First-principles data

| Compound | Space group | Method | Undoped electrical conductivity over relaxation time at 600 K [×10¹⁸ per Ω m s] | Undoped electrical conductivity over relaxation time at 900 K [×10¹⁸ per Ω m s] |
|---|---|---|---|---|
| Bi₃AsS₆ | P2₁/m | HSE06+SOC | 0.0012 | 0.037 |